DFT results

* orthorhombic Ba<sub>2</sub>AuF<sub>6</sub> (Cmce): r²SCAN calculated band gap 1.2 eV
* tetragonal Mg<sub>4</sub>MnTe<sub>4</sub>Se (I-4): r2SCAN+rVV10 formation energy -1.0 eV per atom
* tetragonal In<sub>3</sub>BN<sub>2</sub>P<sub>2</sub> (P-4m2): r²SCAN volume 17 Å³ per atom
* orthorhombic Nb<sub>13</sub>V<sub>3</sub> (Amm2): r²SCAN mean Bader basin volume (Nb) 18.1 Å³, mean Bader basin volume (V) 14.4 Å³
* Ba2PbF6 (Immm), +1.6% biaxial strain in the (010) plane: SevenNet-l3i5+D3(BJ) (machine-learned potential) energy relative to the unstrained cell 2.983 meV/atom, mean in-plane stress, positive in tension 1.532 GPa
* orthorhombic SiSeS (Cmmm): r2SCAN+rVV10 shifted to the HSE06 gap refractive index at 589 nm (along a) 2.41, refractive index at 589 nm (along b) 2.18, refractive index at 589 nm (along c) 2.50
* orthorhombic TlSrCl<sub>3</sub> (Pnma): r2SCAN+rVV10 formation energy -2.2 eV per atom
* monoclinic TaOBr<sub>2</sub> (C2/m): r2SCAN+rVV10 hole density of states mass 12 m_e, effective density of valence states at 300 K 1.1e+21 per cm³, distance to the next valence band 1.39 eV